Within DFT (r2SCAN), ScNiRhGe3 (I4/mmm) is found to have a mean Bader charge on scandium atoms of 1.64 e, a mean Bader charge on nickel atoms of -0.64 e, a mean Bader charge on rhodium atoms of -0.71 e and a mean Bader charge on germanium atoms of -0.10 e.

Within r2SCAN+rVV10, NpSb (P4/mmm) is found to have a lightness (L*) of 74, a color coordinate a* of -1, a colour coordinate b* of -1 and a C*$_{ab}$ of 1.

Within r2SCAN+rVV10 with HSE06 band edges, $\mathrm{V_{O}}$ in Ba$_{4}$Bi$_{2}$O (I4mm) (at the allowed chemical potentials that minimize its formation energy) (remark: further charges may be stable) is found to have a defect formation enthalpy with the Fermi energy at midgap of -0.37 eV.

AuSnSb$_{2}$ (Cmmm) (at 0.5 GPa) was studied in PET-OMat-S (machine-learned potential), where its softest optical mode frequency at q = 0 (negative if unstable) equals 52.43 cm^-1.

Within optB88-vdW, TiIrPtAu (Pmmm) is found to have a formation energy per atom of -0.54 eV per atom.

ZrAuAl (F-43m) was studied in rev-vdW-DF2, where its volume equals 20.8 Å3/atom.

Ca$_{2}$VO$_{3}$(AsO$_{4}$) (Cm) was studied in DFT (r2SCAN), where its index of refraction for b-polarized light equals 1.756, its n for E ∥ (θ = 4° from z, φ = 180° from x) equals 1.768 and its n for E ∥ (θ = 86° from z, φ = 0° from x) equals 1.808.

KRhVS3 (P21/m) was studied in hybrid DFT (HSE06), where its computed smallest direct band-gap energy E$_{g}$,dir equals 1.08 eV.

ordered Mg$_{0.5}$Zn$_{0.5}$SnAs$_{2}$ (I-4) was studied in an optimally tuned hybrid (PBE-based), where its SR exact-exchange weight from optimal tuning equals 25.5 % and its quadratic spread of the Wannier function used to tune the functional equals 3.46 Å².

AgMnAuO4 (Imma) was studied in r2SCAN+U shifted to the HSE06 gap, where its computed absorption onset relative to the band gap equals 0.14 eV, its absorption threshold for vertical transitions at α = 10 μm⁻¹ equals 1.79 eV, its optical absorption coefficient for vertical transitions at a wavelength of 589 nm equals 16 per μm and its η$_{max}$ of an ideal 0.5 μm thick solar cell (direct transitions only) equals 29.0 %.

Ni(NO3)2 (R-3) was studied in r2SCAN+U, where its B/G ratio equals 2.18, its longitudinal wave speed c$_{L}$ equals 5.18 km s⁻¹, its v$_{t}$ equals 2.76 km s⁻¹, its average elastic wave velocity v$_{m}$ equals 3.09 km s⁻¹, its characteristic Debye temperature Θ equals 414 K and its minimum lattice thermal conductivity equals 1.2 W m-1 K-1.

Within hybrid DFT (HSE06), Sr2ZrIrO6 (P21/c) is found to have a computed smallest direct band-gap energy E$_{g}$,dir of 1.24 eV.